Q: What does r2SCAN give for CdBeSe2 (Pmc2_1, No. 26) (for T = 600 K)?
A: The cubic forces at classical thermal displacements percent of harmonic is 29, the four phonon percent of heat carrying phonons scattering is 19 and the tunnelling percent of conductivity is 3.

Q: What does r2SCAN+rVV10 give for CdZnSn2As4 (I-4, No. 82) (for T = 300 K)?
A: The cubic forces at classical thermal displacements percent of harmonic is 18, the four phonon percent of heat carrying phonons scattering is 15 and the tunnelling percent of conductivity is 1.

Q: What does r2SCAN+rVV10 give for 1T-TiTe2 (for T = 300 K)?
A: The cubic forces at classical thermal displacements percent of harmonic is 18, the four phonon percent of heat carrying phonons scattering is 4 and the tunnelling percent of conductivity is 1.

Q: What does r2SCAN+rVV10 give for KPrSiS4 (P2_1, No. 4) (for T = 600 K)?
A: The cubic forces at classical thermal displacements percent of harmonic is 25, the four phonon percent of heat carrying phonons scattering is 16 and the tunnelling percent of conductivity is 32.

Q: What does r2SCAN give for Sr4Ta2O9 (P-3c1, No. 165) (for T = 300 K)?
A: The cubic forces at classical thermal displacements percent of harmonic is 16, the four phonon percent of heat carrying phonons scattering is 6 and the tunnelling percent of conductivity is 24.

Q: What does r2SCAN give for Sc2Se3 (R-3, No. 148) (for T = 300 K)?
A: The cubic forces at classical thermal displacements percent of harmonic is 18, the four phonon percent of heat carrying phonons scattering is 4 and the tunnelling percent of conductivity is 4.

Q: What does r2SCAN+U give for Na2CoCl4 (Pnma, No. 62) (for T = 300 K)?
A: The cubic forces at classical thermal displacements percent of harmonic is 28, the four phonon percent of heat carrying phonons scattering is 16 and the tunnelling percent of conductivity is 25.

Q: What does r2SCAN give for LiSbO3 (Pnna, No. 52) (for T = 300 K)?
A: The cubic forces at classical thermal displacements percent of harmonic is 14, the four phonon percent of heat carrying phonons scattering is 14 and the tunnelling percent of conductivity is 10.

Task: estimate the r2SCAN result for Ni8GeSi7 (P-1) (at 300 K).
Answer: cubic forces at classical thermal displacements percent of harmonic 18 and four phonon percent of heat carrying phonons scattering 2

Q: What does r2SCAN give for Sr2RuNbO6 (I4/m) (at 300 K)?
A: The cubic forces at classical thermal displacements percent of harmonic is 14, the four phonon percent of heat carrying phonons scattering is 13 and the tunnelling percent of conductivity is 10.

Q: What does r2SCAN give for BaCuP (P-6m2, No. 187) (for T = 600 K)?
A: The cubic forces at classical thermal displacements percent of harmonic is 28, the four phonon percent of heat carrying phonons scattering is 11 and the tunnelling percent of conductivity is 3.

Task: estimate the r2SCAN+rVV10 result for rhombohedral BN (for T = 600 K).
Answer: cubic forces at classical thermal displacements percent of harmonic 13, four phonon percent of heat carrying phonons scattering 16 and tunnelling percent of conductivity 0.00

Q: What does r2SCAN give for PbGe(PO4)2 (C2/c, No. 15) (for T = 600 K)?
A: The cubic forces at classical thermal displacements percent of harmonic is 18, the four phonon percent of heat carrying phonons scattering is 20 and the tunnelling percent of conductivity is 51.

Q: What does r2SCAN+rVV10 give for Ba2ZnAsN (P21/m) (at 300 K)?
A: The cubic forces at classical thermal displacements percent of harmonic is 21, the four phonon percent of heat carrying phonons scattering is 7 and the tunnelling percent of conductivity is 4.

Task: estimate the r2SCAN result for MnSiN2 (Pna2_1, No. 33) (for T = 600 K).
Answer: cubic forces at classical thermal displacements percent of harmonic 19, four phonon percent of heat carrying phonons scattering 9 and tunnelling percent of conductivity 2

Task: estimate the r2SCAN result for Ca5Ga2N4 (Cmce, No. 64) (for T = 300 K).
Answer: cubic forces at classical thermal displacements percent of harmonic 20, four phonon percent of heat carrying phonons scattering 6 and tunnelling percent of conductivity 6

Task: estimate the r2SCAN result for CuPdO2 (Pmna) (at 600 K).
Answer: cubic forces at classical thermal displacements percent of harmonic 22, four phonon percent of heat carrying phonons scattering 19 and tunnelling percent of conductivity 1

Q: What does r2SCAN give for Gd7LuO12 (I2_12_12_1, No. 24) (for T = 300 K)?
A: The cubic forces at classical thermal displacements percent of harmonic is 15, the four phonon percent of heat carrying phonons scattering is 3 and the tunnelling percent of conductivity is 7.

Q: What does r2SCAN+rVV10 give for WTe2 (Pmn21) (at 600 K)?
A: The cubic forces at classical thermal displacements percent of harmonic is 21, the four phonon percent of heat carrying phonons scattering is 4 and the tunnelling percent of conductivity is 1.

Task: estimate the r2SCAN result for Cu2ZnSiTeS3 (Cm, No. 8) (for T = 600 K).
Answer: cubic forces at classical thermal displacements percent of harmonic 29, four phonon percent of heat carrying phonons scattering 21 and tunnelling percent of conductivity 6

Task: estimate the r2SCAN result for CsY(SeO3)2 (Pa-3, No. 205) (for T = 300 K).
Answer: cubic forces at classical thermal displacements percent of harmonic 17, four phonon percent of heat carrying phonons scattering 19 and tunnelling percent of conductivity 29

Task: estimate the r2SCAN result for TaNiGa (F-43m, No. 216) (for T = 300 K).
Answer: cubic forces at classical thermal displacements percent of harmonic 12, four phonon percent of heat carrying phonons scattering 3 and tunnelling percent of conductivity 0.00

Q: What does r2SCAN give for protoenstatite (MgSiO3) (for T = 300 K)?
A: The cubic forces at classical thermal displacements percent of harmonic is 13, the four phonon percent of heat carrying phonons scattering is 8 and the tunnelling percent of conductivity is 16.

Q: What does r2SCAN give for PbO2 (Pnma, No. 62) (for T = 300 K)?
A: The cubic forces at classical thermal displacements percent of harmonic is 16, the four phonon percent of heat carrying phonons scattering is 5 and the tunnelling percent of conductivity is 8.